Calculated properties

| formula | symmetry | method | remark | ratio of bulk modulus to shear modulus | longitudinal sound velocity [km s⁻¹] | transverse acoustic velocity [km s⁻¹] | Debye-averaged speed of sound [km s⁻¹] | ΘD [K] | glass limit of κ_lat [W/m-K] |
|---|---|---|---|---|---|---|---|---|---|
| V-Cr-Mn compound VCrMn | P4mm, #99 | r²SCAN | metallic, and in good metals electrons carry most of the heat | 1.14 | 5.71 | 3.63 | 3.99 | 503 | 1.3 |
| Er2Ni12P7 | P-6 | r²SCAN | metallic, and in good metals electrons carry most of the heat | 2.41 | 5.98 | 3.09 | 3.46 | 449 | 1.3 |
| Sc2NiPd | P4/mmm | r²SCAN | metallic, and in good metals electrons carry most of the heat | 2.69 | 5.31 | 2.65 | 2.97 | 346 | 0.90 |
| barium titanium tantalum oxide (Ba7Ti2Ta4O21) | R-3m, #166 | r²SCAN | - | 2.05 | 5.37 | 2.92 | 3.26 | 402 | 1.1 |
| C9H7ClN2S2 | P21 | r2SCAN+rVV10 | - | 2.37 | 3.20 | 1.66 | 1.86 | 243 | 0.70 |
| SrCo2In5 | Immm | r²SCAN | metallic, and in good metals electrons carry most of the heat | 1.67 | 3.78 | 2.18 | 2.42 | 255 | 0.56 |
| antifluorite Li6CoO4 | - | r2SCAN+U | - | 1.53 | 7.95 | 4.69 | 5.20 | 748 | 2.2 |
| bismuth platinum aluminum oxide (BiPtAlO6) | P-31c, #163 | r²SCAN | - | 1.62 | 5.76 | 3.35 | 3.71 | 496 | 1.4 |
| Ni-Zn-Sn compound Ni6ZnSn | P-6m2, #187 | r²SCAN | metallic, and in good metals electrons carry most of the heat | 2.45 | 5.50 | 2.83 | 3.17 | 413 | 1.2 |
| C7H15NO3 | P21 | r2SCAN+rVV10 | - | 2.65 | 4.21 | 2.11 | 2.37 | 359 | 1.2 |
| calcium copper scandium telluride (CaCuScTe3) | P21/m, #11 | r2SCAN+rVV10 | - | 2.29 | 3.61 | 1.90 | 2.12 | 211 | 0.46 |
| V3WRu2 | Cmmm | r²SCAN | metallic, and in good metals electrons carry most of the heat | 2.23 | 6.28 | 3.33 | 3.72 | 463 | 1.3 |
| yttrium hafnium copper germanide (Y2HfCu4Ge4) | Immm, #71 | r²SCAN | metallic, and in good metals electrons carry most of the heat | 1.55 | 5.21 | 3.06 | 3.40 | 395 | 0.96 |
| K2CoWO2(PO4)2 | P41212, #92 | r2SCAN+U | - | 1.80 | 5.83 | 3.29 | 3.66 | 450 | 1.2 |
| UPdIn | P-62m | r²SCAN | metallic, and in good metals electrons carry most of the heat | 2.80 | 3.46 | 1.70 | 1.91 | 202 | 0.48 |
| NiSO3·6H2O | R3, #146 | r2SCAN+U+rVV10 | - | 3.67 | 5.10 | 2.28 | 2.57 | 374 | 1.3 |